Within r²SCAN, orthorhombic BaPt$_{5}$Sn$_{2}$ [Immm] is found to have a mean Bader basin volume (Ba) of 23.7 Å³, a mean Bader basin volume (Pt) of 21.3 Å³ and a mean Bader basin volume (Sn) of 16.8 Å³. Within r²SCAN+rVV10, monoclinic Sr$_{8}$RhPd$_{2}$ [C2/m] is found to have a mean Bader basin volume (Sr) of 37.8 Å³, a mean Bader basin volume (Rh) of 55.1 Å³ and a mean Bader basin volume (Pd) of 48.2 Å³. La8Sn5Sb [I-4] was studied in r²SCAN, where its mean Bader basin volume (La) equals 26.4 Å³, its mean Bader basin volume (Sn) equals 43.9 Å³ and its mean Bader basin volume (Sb) equals 43.7 Å³. Within r²SCAN+U+rVV10, trigonal Cs$_{3}$Ag$_{2}$MnCl$_{8}$ [P-3m1] is found to have a mean Bader basin volume (Cs) of 37.9 Å³, a mean Bader basin volume (Ag) of 23.6 Å³, a mean Bader basin volume (Mn) of 10.2 Å³ and a mean Bader basin volume (Cl) of 31.9 Å³. Within r²SCAN, tetragonal Zr$_{2}$NbGa$_{2}$ [P4/mbm] is found to have a mean Bader basin volume (Zr) of 15.7 Å³, a mean Bader basin volume (Nb) of 21.6 Å³ and a mean Bader basin volume (Ga) of 20.8 Å³. Within r²SCAN, monoclinic Ba$_{6}$NiAg$_{3}$ [P2$_{1}$/c] is found to have a mean Bader basin volume (Ba) of 38.2 Å³, a mean Bader basin volume (Ni) of 37.6 Å³ and a mean Bader basin volume (Ag) of 50.5 Å³. Co5Ni2Rh2 [P-1] was studied in r²SCAN, where its mean Bader basin volume (Co) equals 10.6 Å³, its mean Bader basin volume (Ni) equals 11.0 Å³ and its mean Bader basin volume (Rh) equals 14.7 Å³. Within r²SCAN, LiCm(CN2)2 [P21/m] is found to have a mean Bader basin volume (Li) of 3.1 Å³, a mean Bader basin volume (Cm) of 17.4 Å³, a mean Bader basin volume (C) of 6.2 Å³ and a mean Bader basin volume (N) of 15.7 Å³. Within r²SCAN+rVV10, monoclinic Ba$_{3}$Bi$_{4}$O [P2$_{1}$/c] is found to have a mean Bader basin volume (Ba) of 29.7 Å³, a mean Bader basin volume (Bi) of 44.2 Å³ and a mean Bader basin volume (O) of 18.4 Å³. Within r²SCAN, TbO(OH) [P21/m] is found to have a mean Bader basin volume (Tb) of 13.9 Å³, a mean Bader basin volume (O) of 14.2 Å³ and a mean Bader basin volume (H) of 2.6 Å³. Within r²SCAN, tetragonal CrPd$_{12}$Ag$_{3}$ [P4/mmm] is found to have a mean Bader basin volume (Cr) of 10.6 Å³, a mean Bader basin volume (Pd) of 15.7 Å³ and a mean Bader basin volume (Ag) of 14.9 Å³. monoclinic TlCeO(PO$_{4}$) [C2/c] was studied in r²SCAN, where its mean Bader basin volume (Tl) equals 28.8 Å³, its mean Bader basin volume (Ce) equals 16.2 Å³, its mean Bader basin volume (P) equals 2.9 Å³ and its mean Bader basin volume (O) equals 16.1 Å³.